Computed values

Q: What does r²SCAN+rVV10 give for monoclinic phospham (PN2H) (Cc, no. 9)?
A: The total magnetic moment per formula unit is 0.00 μB.

Task: estimate the DFT-r2SCAN result for trigonal MoBS (P-3m1, no. 164).
Answer: magnetic moment per formula unit 0.00 μB

Task: estimate the DFT-r2SCAN result for monoclinic ferrous pyrophosphate (Fe2P2O7) (C2/m, no. 12) (remark: other calculations of this phase find no net moment).
Answer: magnetic moment per formula unit 8.00 μB

Q: What does DFT-r2SCAN give for antiperovskite Ce3AlN?
A: The magnetic moment is 2.69 μB/formula unit.

Q: What does r²SCAN+rVV10 give for orthorhombic Ni4Pd (Immm, no. 71)?
A: The total spin moment is 3.47 μB/formula unit.

Task: estimate the DFT-r2SCAN result for monoclinic PuH2CP2O6 (C2/m, no. 12).
Answer: net moment per formula unit 4.00 μB

Task: estimate the DFT-r2SCAN result for trigonal Hg2Te (P-3m1, no. 164).
Answer: net magnetic moment 0.00 μB/formula unit

Q: What does SCAN+rVV10 give for monoclinic InCrO2 (C2/m, no. 12)?
A: The magnetic moment is 0.00 μB per formula unit.